r2SCAN+rVV10 gives La<sub>2</sub>PdSb<sub>2</sub> in P6<sub>3</sub>mc a hull distance of 1 meV atom⁻¹, a crystal binding energy relative to isolated atoms of 5.06 eV atom⁻¹, a DOS(E<sub>F</sub>) of 0.11 per eV per atom, an unrenormalised electronic heat capacity coefficient of 1.30 mJ/(mol K²), a density ρ of 7.18 g/cm3 and a heat of formation with spin-orbit effects included of -1.365 eV atom⁻¹.
DFT (r2SCAN) predicts that V<sub>3</sub>Se<sub>4</sub> in P6<sub>3</sub>/m has a hull distance of 51 meV atom⁻¹, a crystal binding energy relative to isolated atoms of 4.44 eV atom⁻¹, a DOS(E<sub>F</sub>) of 0.23 per eV per atom, an unrenormalised electronic heat capacity coefficient of 3.78 mJ/(mol K²) and a density ρ of 5.19 g/cm3.